Task: estimate the DFT-r2SCAN result for trigonal PdCu4Ga [P-3m1].
Answer: colour CIELAB (L*) 84, colour CIELAB (a*) 1, colour CIELAB (b*) 13 and colour CIELAB (C*) 13

Q: What does DFT-r2SCAN give for URuAl [P-62m]?
A: The resistivity times mean free path along worst axis is 24.9 ×10⁻¹⁶ Ω m² and the spin polarisation of current is -52 %.

Task: estimate the DFT-r2SCAN result for monoclinic LaDy3S6 [P2_1/m] (300 K).
Answer: frequency below which heat is carried (50%) 43 cm-1 and frequency below which heat is carried (90%) 101 cm-1

Q: What does DFT-r2SCAN give for CaRu2B6 [Immm]?
A: The calculated band gap is 0.00 eV.

Q: What does HSE12s+SOC give for rhombohedral LaNiCu2 [R-3m] (in the SrNiCu2 lattice)?
A: The calculated band gap is 0.00 eV.

Task: estimate the r2SCAN+rVV10 and r2SCAN result for Al4(P2S6)3 [C2].
Answer: electron Frohlich coupling 0.969, electron polaron binding 43 meV, electron polaron mass 0.91 m_e and mean longitudinal polar phonon 43 meV

Q: What does r2SCAN+rVV10 give for tetragonal Cu4HfTe4 [I-42m] (300 K)?
A: The frequency below which heat is carried in 100 nm grains (50%) is 40 cm-1 and the frequency below which heat is carried in 100 nm grains (90%) is 71 cm-1.

Task: estimate the rVV10 result for orthorhombic V2SSe3 [Pmm2].
Answer: volume 20.3 Å³ per atom

Task: estimate the DFT-r2SCAN result for tetragonal Sr2AcGaO5 [I4/mcm].
Answer: energy above hull 1 meV/atom, cohesive energy 5.66 eV/atom, density 6.93 g/cm³ and formation energy with spin-orbit coupling -2.970 eV/atom

Q: What does r2SCAN with HSE06 band edges give for a N interstitial (N(i)) in monoclinic Ca3AlN3 [P2_1/c] (remark: further charges may be stable)?
A: The unpaired electrons (charge +3) is 0.00, the unpaired electrons (charge +1) is 2, the unpaired electrons (charge 0) is 1, the unpaired electrons (charge -1) is 0.00 and the unpaired electrons (charge -3) is 0.00.

Q: What does SG4 give for orthorhombic BaRu2Ge2 [Fddd]?
A: The density of states within about 0.2 eV of the Fermi level is 0.299 states/eV per atom.

Q: What does DFT-HSE06 give for Pb2Mg2SSe3 [P4mm] (at 4.5 GPa)?
A: The calculated smallest direct gap is 1.401 eV.

Task: estimate the r2SCAN+rVV10 shifted to the HSE06 gap result for trigonal MgSb4Se7 [P-3m1].
Answer: refractive index at long wavelengths 4.29, electronic permittivity 18.4, refractive index at 589 nm 5.27, birefringence at long wavelengths 0.259, birefringence at 589 nm 1.050 and onset of direct absorption at 1 per μm 0.93 eV

Task: estimate the DFT-r2SCAN result for Y2MgSe4 [I-42d].
Answer: energy above hull 47 meV/atom, cohesive energy 4.81 eV/atom and density 4.45 g/cm³

Task: estimate the DFT (LDA) result for cubic TaFeCoSi [F-43m].
Answer: net magnetic moment 0.50 μB per atom

Q: What does r2SCAN+U give for rhombohedral MgMnF6 [R-3]?
A: The Curie temperature is 1.9 K, the mean field temperature is 2.4 K, the Curie Weiss temperature is 2.4 K, the magnon bandwidth is 0.62 meV, the spin wave stiffness is 1.8 meV Å² and the exchange stiffness is 0.02 pJ/m.

Task: estimate the DFT-r2SCAN result for Sr3CrN3 [P63/m].
Answer: interband onset 0.43 eV, sunlight absorbed by an opaque piece 76 %, daylight through a 10 nm film 56 %, width of hyperbolic range 0.23 eV and mean interband ε2 from 800 to 2500 nm 3.9

Q: What does DFT-r2SCAN give for Sr5O4 [I4/m]?
A: The shear modulus is 44.4 GPa, the Young's modulus is 109 GPa, the Poisson ratio is 0.23, the density is 4.60 g/cm³, the hydrostatic bulk modulus is 67.5 GPa and the universal anisotropy index is 0.06.

Task: estimate the DFT-r2SCAN result for tetragonal Li2TlAsS4 [I-42m].
Answer: nearest neighbours (As–S) 2.18 Å, nearest neighbours (Li–S) 2.55 Å and nearest neighbours (Tl–S) 3.15 Å

Q: What does r2SCAN+D3(BJ) give for an isolated sheet of trigonal As [P-3m1] (1L)?
A: The cleavage energy is 0.30 J/m².

Task: estimate the DFT-HSE06 result for cubic ZnGeF6 [Fm-3m].
Answer: calculated band gap 6.94 eV

Task: estimate the DFT-r2SCAN result for hexagonal Mg6PdBi2 [P-62m].
Answer: plasma frequency 4.29 eV, rms Fermi velocity 6.20 ×10⁵ m/s, resistivity times mean free path 18.0 ×10⁻¹⁶ Ω m², lowest plasma frequency 3.56 eV, highest plasma frequency 5.48 eV and resistivity times mean free path along best axis 12.7 ×10⁻¹⁶ Ω m²

Q: What does HSEsol give for an orthorhombic perovskite CaRuO3(001) slab (5.3 Å thick) (remark: doubtful: it includes the strain energy of another functional's geometry)?
A: The surface energy is 1.41 J/m².

Task: estimate the DFT-HSE06 result for tetragonal BaPdGaSi2 [I4mm].
Answer: lowest optical phonon at the zone centre (negative if imaginary) 78.12 cm⁻¹